With PBEsol on HSE06 bands, we obtain for negative charge carriers (e⁻) in beta-indium monoselenide a carrier drift mobility in the a direction at 300 K of 880 cm2/V·s and a carrier drift mobility in the c direction at 300 K of 1400 cm2/V·s. With PBEsol on HSE06 bands, we obtain for negative charge carriers (e⁻) in 2H-gallium(II) sulfide (remark: Along at least one direction, the mobility isn't converged; The power factor isn't converged with the carriers' mesh of wavevectors) a carrier drift mobility in the a direction at 300 K of 100 cm2/V·s and a carrier drift mobility in the c direction at 300 K of 89 cm2/V·s.